Computed values

## B0.733Ni0.267As (F-43m), random alloy
r²SCAN results
ΔE_mix: 71.3 meV/atom
regular-solution interaction parameter: 0.729 eV per shared site
total spin moment per atom: 0.01 μ_B/atom
volumetric mass density: 5.62 g cm⁻³
volume in excess of the Vegard's law prediction: -1.2 %

## CdGe₀.₃₇₅Si₀.₆₂₅P₂ (I4̄2d), random mixed crystal
r²SCAN results
ΔE_mix: 1.0 meV/atom
regular-solution interaction parameter: 0.018 eV per shared site
volumetric mass density: 4.19 g cm⁻³
volume in excess of the Vegard's law prediction: 0.0 %

## Lu₀.₅Gd₀.₅TaO₄ (P2/c), random mixed crystal
r²SCAN results
ΔE_mix: 3.0 meV/atom
regular-solution interaction parameter: 0.071 eV per shared site
total spin moment per atom: 0.00 μ_B/atom
volumetric mass density: 9.28 g cm⁻³
volume in excess of the Vegard's law prediction: 0.0 %

## ZnSeS (S fraction 0.636) (F4̄3m), random mixed crystal
r²SCAN results
ΔE_mix: 7.6 meV/atom
regular-solution interaction parameter: 0.066 eV per shared site
volumetric mass density: 4.60 g cm⁻³
volume in excess of the Vegard's law prediction: -0.1 %

## Zr₀.₇₅Ru₀.₂₅O₂ (P2₁/c), random mixed crystal
r²SCAN results
ΔE_mix: 79.6 meV/atom
regular-solution interaction parameter: 1.274 eV per shared site
volumetric mass density: 6.01 g cm⁻³

## Zn(V₀.₇₅Cr₀.₂₅)₂O₄ (I4₁/a), random mixed crystal
r²SCAN+U results
ΔE_mix: 3.8 meV/atom
regular-solution interaction parameter: 0.071 eV per shared site
volumetric mass density: 5.21 g cm⁻³

## Sc₂Te₁.₈₇₅S₁.₁₂₅ (Fddd), random mixed crystal
r²SCAN+rVV10 results
ΔE_mix: 46.1 meV/atom
regular-solution interaction parameter: 0.328 eV per shared site
volumetric mass density: 4.60 g cm⁻³
volume in excess of the Vegard's law prediction: 0.5 %

## Sc₀.₅In₀.₅NbO₄ (P2/c), random mixed crystal
r²SCAN results
ΔE_mix: 2.3 meV/atom
regular-solution interaction parameter: 0.054 eV per shared site
volumetric mass density: 5.52 g cm⁻³
volume in excess of the Vegard's law prediction: 0.0 %

## Ba₀.₂₃₃Sr₀.₇₆₇S₃ (P4̄2₁m), random mixed crystal
r²SCAN+rVV10 results
ΔE_mix: 3.1 meV/atom
regular-solution interaction parameter: 0.069 eV per shared site
volumetric mass density: 3.58 g cm⁻³
volume in excess of the Vegard's law prediction: 0.2 %

## Sc₃.₈₇₅As₀.₁₂₅C₃ (I4̄3d), random mixed crystal
r²SCAN results
ΔE_mix: -8.4 meV/atom
regular-solution interaction parameter: -0.485 eV per shared site
volumetric mass density: 3.91 g cm⁻³
volume in excess of the Vegard's law prediction: -0.3 %

## Y₀.₅Sc₀.₅B₂ (P6/mmm), random mixed crystal
r²SCAN results
ΔE_mix: 34.6 meV/atom
regular-solution interaction parameter: 0.415 eV per shared site
volumetric mass density: 4.40 g cm⁻³
volume in excess of the Vegard's law prediction: 0.6 %

## Sc₅Ge₀.₇₅Si₂.₂₅ (P6₃/mcm), random mixed crystal
r²SCAN results
ΔE_mix: -0.1 meV/atom
regular-solution interaction parameter: -0.002 eV per shared site
volumetric mass density: 3.60 g cm⁻³
volume in excess of the Vegard's law prediction: 0.0 %

## Ru₀.₇₅Ni₀.₂₅Si (P2₁3), random mixed crystal
r²SCAN results
ΔE_mix: -16.8 meV/atom
regular-solution interaction parameter: -0.179 eV per shared site
volumetric mass density: 7.85 g cm⁻³
volume in excess of the Vegard's law prediction: 0.1 %

## CuAl0.633Sc0.367O2 (P63/mmc), random alloy
r²SCAN results
ΔE_mix: 43.1 meV/atom
regular-solution interaction parameter: 0.742 eV per shared site
volumetric mass density: 4.92 g cm⁻³
volume in excess of the Vegard's law prediction: 0.1 %

## Ti1.25Sc3.75Ge4 (Pnma), random alloy
r²SCAN results
remark: The cell didn't keep the structure that is given, since it was strained by 7%, so its values are those of a distorted form
ΔE_mix: 21.5 meV/atom
regular-solution interaction parameter: 0.207 eV per shared site
total spin moment per atom: 0.10 μ_B/atom
volumetric mass density: 5.11 g cm⁻³
volume in excess of the Vegard's law prediction: 0.6 %

## Cd0.75Ge0.25Se (P63mc), random alloy
r²SCAN+rVV10 results
remark: The cell didn't keep the structure that is given, since its atoms moved up to 1.9 Å from their sites and it was strained by 5%, so its values are those of a distorted form
ΔE_mix: 20.9 meV/atom
regular-solution interaction parameter: 0.223 eV per shared site
volumetric mass density: 5.49 g cm⁻³
volume in excess of the Vegard's law prediction: -3.2 %

## SrMg₂Sb₁.₄₇₆As₀.₅₂₄ (P3̄m1), random mixed crystal
r²SCAN+rVV10 results
ΔE_mix: 13.4 meV/atom
regular-solution interaction parameter: 0.174 eV per shared site
volumetric mass density: 4.12 g cm⁻³
volume in excess of the Vegard's law prediction: 0.1 %

## (La₀.₇₅Bi₀.₂₅)₂Sn₂O₇ (Fd3̄m), random mixed crystal
r²SCAN results
ΔE_mix: -5.9 meV/atom
regular-solution interaction parameter: -0.172 eV per shared site
volumetric mass density: 7.14 g cm⁻³
volume in excess of the Vegard's law prediction: 0.5 %

## Mg1.857Mn0.143Si (Fm-3m), random alloy
r²SCAN results
ΔE_mix: 13.1 meV/atom
regular-solution interaction parameter: 0.295 eV per shared site
volumetric mass density: 2.14 g cm⁻³
volume in excess of the Vegard's law prediction: 0.4 %

## GeSnSe (Ge fraction 0.625) (Pnma), random mixed crystal
r²SCAN+rVV10 results
ΔE_mix: 5.9 meV/atom
regular-solution interaction parameter: 0.050 eV per shared site
volumetric mass density: 5.59 g cm⁻³
volume in excess of the Vegard's law prediction: 0.5 %

## Ge0.976Hf0.024O2 (P42/mnm), random alloy
r²SCAN results
ΔE_mix: 8.9 meV/atom
regular-solution interaction parameter: 1.145 eV per shared site
volumetric mass density: 6.32 g cm⁻³
volume in excess of the Vegard's law prediction: 0.1 %

## CoRuMnSn (Fm-3m), random alloy
r²SCAN results
ΔE_mix: 28.5 meV/atom
regular-solution interaction parameter: 0.228 eV per shared site
total spin moment per atom: 1.08 μ_B/atom
volumetric mass density: 9.75 g cm⁻³
volume in excess of the Vegard's law prediction: 1.2 %

## GdAl0.125Sc0.875O3 (Pnma), random alloy
r²SCAN results
ΔE_mix: 11.0 meV/atom
regular-solution interaction parameter: 0.505 eV per shared site
total spin moment per atom: 0.00 μ_B/atom
volumetric mass density: 6.72 g cm⁻³
volume in excess of the Vegard's law prediction: 0.2 %

## Sc0.625Mo0.375N (Fm-3m), random alloy
r²SCAN results
ΔE_mix: -138.4 meV/atom
regular-solution interaction parameter: -1.181 eV per shared site
total spin moment per atom: 0.00 μ_B/atom
volumetric mass density: 6.01 g cm⁻³
volume in excess of the Vegard's law prediction: -1.8 %